Calculated properties

Al7Sb5As2 in No. 160, (0001) plane strained biaxially by -2% / PET-OMAD-S (machine-learned potential) / E(ε) − E(0): 7.836 meV/atom / direction-averaged in-plane stress σip (positive for tension): -2.340 GPa
MgTiRhGa intermetallic in No. 216, at T = 600 K / r2SCAN / median heat-carrier MFP: 11 nm / v_median of heat-carrying phonons: 2.9 km/s / κ-weighted median phonon relaxation time: 3.3 ps